Calculated properties

bilayer with Mo0.25W0.75Se2 on top of Bi2Te3 by HSE06 with r2SCAN's spin-orbit shift -> calculated upper sheet's gap 1.74 eV